## MoOSe (P2₁3)
DFT (PBEsol) results
volume of the unit cell: 172.1 Å³
number of atoms in the cell: 12
volume per atom: 14.34 Å³

## InCuPd₂ (Pmmn)
r2SCAN meta-GGA results
unit-cell volume (8 atoms): 122.0 Å³
volume per atom: 15.25 Å³

## TaTi₄Ge₃ (P-31m)
r2SCAN meta-GGA results
volume of the unit cell (Z = 2): 260.8 Å³

## LaNaS₂ (R-3m)
DFT (PBEsol) results
volume of the conventional unit cell (hexagonal axes): 297.4 Å³
number of atoms in the cell: 12
volume per atom: 24.78 Å³

## SnGeSi2O8 (Cmm2)
DFT (PBEsol) results
conventional cell volume (24 atoms): 221.7 Å³
volume per atom: 9.236 Å³

## BiNbO4 (Cmc21)
r2SCAN meta-GGA results
volume of the unit cell (Z = 4): 333.7 Å³

## Nb₂ZrMgN₄ (Pmma)
r2SCAN meta-GGA results
unit cell volume (Z = 2): 172.3 Å³

## alpha-TeO₂
r2SCAN meta-GGA results
volume of the conventional unit cell: 180.8 Å³
number of atoms in the cell: 12

## CrB-type VB (Cmcm)
SCAN+rVV10 results
cell volume (Z = 4): 71.29 Å³
volume per atom: 8.911 Å³

## In₂BP₃ (I-4m2)
r2SCAN meta-GGA results
volume of the conventional unit cell: 244.7 Å³
number of atoms in the cell: 12

## CI4 (C2/c)
r2SCAN+D3(BJ) results
unit cell volume (20 atoms): 770.7 Å³

## NiCa (R-3m)
r2SCAN meta-GGA results
conventional cell volume (hexagonal axes): 296.6 Å³
number of formula units Z: 6
volume per atom: 24.72 Å³

## Cs₆BrF₅ (C2/m)
r2SCAN+rVV10 results
cell volume (Z = 2): 709.0 Å³
volume per atom: 29.54 Å³

## Ti₂HfPb₃O₉ (P4mm)
SevenNet-l3i5 (machine-learned potential) results
remark: doubtful: it relaxed to a cell whose proportions differ from the given one's by over 8%
unit cell volume (15 atoms): 212.4 Å³

## PdRuTi₄ (P4/mmm)
DFT (PBEsol) results
cell volume (Z = 1): 90.66 Å³
volume per atom: 15.11 Å³

## zinc-blende AlAs (F-43m)
rSCAN results
unit cell volume (8 atoms): 182.8 Å³